Simulation summary

Calculations on monoclinic Ce2PmSm3N6 [C2/m] with r2SCAN yield a total magnetic moment without the 4f contributions of Pm and Sm of 0.00 μB per formula unit.